First-principles data

* CaPtIn2 (Cmcm): r²SCAN rms vibrational amplitude of calcium along a single axis at T = 298 K 0.106 Å, rms vibrational amplitude of platinum along a single axis at T = 298 K 0.088 Å, rms vibrational amplitude of indium along a single axis at T = 298 K 0.092 Å
* tetragonal AsAu₅Ni (P4/mmm, #123): HISS (remark: doubtful: it relaxed to a cell whose proportions differ from the given one's by over 8%) volume 17.6 Å3/atom
* triclinic CoO₁₄S₂Te₂Y₂ (P-1, #2): r²SCAN+U tellurium electric field gradient (Vzz) -49.1 ×10²¹ V/m², EFG asymmetry parameter η at the Te site 0.16, sulfur electric field gradient (Vzz) 0.84 ×10²¹ V/m², EFG asymmetry parameter η at the S site 0.65, abs(CQ) for S 1.41 MHz, highest nuclear quadrupole resonance frequency of sulfur 0.756 MHz
* monoclinic C₁₄H₁₂N₄O₃S (P2₁, #4): r²SCAN+rVV10 energy above the hull (EAH) 341 meV per atom, cohesive energy (E_coh) 4.97 eV atom⁻¹, ρ 1.65 g/cc
* triclinic Ca₂P₂O₇·2H₂O (P-1, #2): r²SCAN C11 131 GPa, C12 28.6 GPa, C13 29.6 GPa, C22 84.9 GPa, C23 29.6 GPa, C33 75.3 GPa
* Cd2Zn3S3Se2 (R3m): SevenNet-l3i5 (machine-learned potential) wavenumber of the lowest-lying optical phonon at the Brillouin zone centre (negative if imaginary) 26.92 1/cm
* tetragonal AlFeGa₂ (P4₂/mnm, #136): r²SCAN maximum local magnetic moment 0.59 μ_B, saturation magnetic polarisation Js 0.00 T, energetic preference for ferromagnetism over the lowest-lying alternative ordering -2.4 meV per magnetic atom
* monoclinic Ce₂Cu₂Zn (C2/m, #12): r²SCAN volume 20.8 Å3/atom
* trigonal Ga₂SSe (P-3m1, #164), T = 300 K: r²SCAN+rVV10 median heat-carrier speed in the least thermally conductive direction 1.3 km/s, median relaxation time of heat-carrying phonons along the lowest-κ direction 81 ps
* cubic LiNa₄O₁₂Pu₃ (Im-3m, #229): r²SCAN energy above the hull (EAH) 106 meV per atom, cohesive energy (E_coh) 4.84 eV atom⁻¹, ρ 5.89 g/cc, E_form (SOC) -2.434 eV atom⁻¹
* orthorhombic CH₄N₂Se (Pmc2₁, #26): rVV10 electron effective mass 2.07 m₀
* BaIn2AgZn (I4mm): SevenNet-l3i5 (machine-learned potential) wavenumber of the lowest-lying optical phonon at the Brillouin zone centre (negative if imaginary) 53.48 1/cm
* beta-gallia (C2/m, #12), defect pair of Be incorporated on the Ga sublattice and N incorporated on the O sublattice: r²SCAN (2-/-) charge transition level above the VBM 2.54 eV
* orthorhombic AlGaPdRu (Pmmm, #47): r²SCAN absorption cross section per unit volume of a small sphere in water from 400 to 700 nm 17 μm²/μm³, absorption cross section per unit volume of a small sphere in water from 700 to 1350 nm 6.4 μm²/μm³
* tetragonal Al₃As₄In (I-42m, #121), temperature: 300: r²SCAN+rVV10 lattice thermal conductivity along the c axis at room temperature (BTE, r2SCAN) 24.90 W/(m K)
* tetragonal Ca₃Ga₂Pd₅ (P4/mbm, #127): r²SCAN reflectivity (450 nm) 50 %, reflectivity (550 nm) 68 %, reflectivity (633 nm) 68 %, reflectivity (650 nm) 68 %
* tetragonal Cu₉Pd₂Rh (P4/mmm, #123), Pt incorporated on the Pd sublattice, site fraction 1/8: GGA-PBEsol energy of substitution -0.16 eV
* Mg2ZrRh4Sn (P4/mmm): r²SCAN 4d orbital population per Zr atom (occupied states) 2.9, zirconium 4d band centre (filled states only, Fermi level at zero) -3.29 eV, 4d orbital population per Rh atom (occupied states) 8.6, rhodium 4d band centre (filled states only, Fermi level at zero) -2.90 eV, 5s orbital population per Sn atom (occupied states) 1.3, tin 5s band centre (filled states only, Fermi level at zero) -8.89 eV
* orthorhombic EuPdZn (Pnma, #62): r²SCAN+U mean atomic spin moment of europium including its induced spin density 7.16 μ_B
* tetragonal BCoSr (P4/nmm, #129): r²SCAN+rVV10 shear modulus 31.4 GPa, E-modulus 79.8 GPa, Poisson ratio 0.27, ρ 4.55 g/cc, bulk modulus 53.3 GPa, universal anisotropy index (5G_V/GR + KV/KR − 6) 7.5
* monoclinic Ce₃KS₆ (P2₁/m, #11): r²SCAN+rVV10 average QTAIM atomic volume of K 21.7 Å^3, average QTAIM atomic volume of Ce 18.9 Å^3, average QTAIM atomic volume of S 30.3 Å^3
* tetragonal BST50(101) slab (P4/mmm, #123), top layer half a plane of BaO, then TiO₂: r²SCAN surface relaxation Δz of the outer O atoms (relative to the slab center, outward positive) -0.14 Å, surface relaxation Δz of the outer Ba atoms (relative to the slab center, outward positive) 0.11 Å
* monoclinic BaO₆Sr₅ (C2/m, #12): r²SCAN high-frequency dielectric constant 3.59, phonon contribution to the static permittivity 17.4, n 1.90, optical birefringence 0.001, below-bandgap Fresnel reflectance 0.096, high-frequency polarizability α∞ 23.7 Å³ per formula unit
* rhombohedral AlGa₃O₆ (R-3, #148), Mg incorporated on the Al sublattice: r²SCAN with HSE06 band edges acceptor ionization energy (-/0) 1.13 eV, (-/0) charge transition level below the CBM 4.14 eV
* Ru(0001) on K-ended KMgF3(001) (cubic perovskite structure): r²SCAN+rVV10 with HSE06 band edges Schottky barrier Φn 5.59 eV
* tetragonal AgFSeSn (P4/nmm, #129): r²SCAN (remark: has imaginary modes) softest phonon mode frequency (negative if unstable) -97 1/cm, phonon cut-off frequency ν_max 339 1/cm, ωLO,max at Γ 339 1/cm
* triclinic C₁₇H₁₂FNO (P-1, #2): r²SCAN+rVV10 volume 9.4 Å3/atom
* orthorhombic B₄CeRe (Pbam, #55): r²SCAN (remark: metallic, and in good metals electrons carry most of the heat) Pugh ratio (K/G) 1.19, longitudinal sound velocity 7.31 km/s, vt 4.60 km/s, average speed of sound 5.07 km/s, θD 685 K, minimum lattice thermal conductivity κ_min 1.9 W/(m K)
* HfAu4Zn (C2/m): GAM E_form -0.19 eV atom⁻¹
* tetragonal MoNb₁₄Pt (P4/mmm, #123): r²SCAN reflectivity (450 nm) 58 %, reflectivity (550 nm) 63 %, reflectivity (633 nm) 66 %, reflectivity (650 nm) 67 %
* triclinic C₁₅H₁₀F₃N₅O₂ (P-1, #2): r²SCAN+rVV10 energy above the hull (EAH) 368 meV per atom, cohesive energy (E_coh) 5.11 eV atom⁻¹, ρ 1.67 g/cc
* RbNaThSe3 (P21/m): r²SCAN+rVV10 energy above the hull (EAH) 53 meV per atom, cohesive energy (E_coh) 4.48 eV atom⁻¹, ρ 5.23 g/cc, E_form (SOC) -1.741 eV atom⁻¹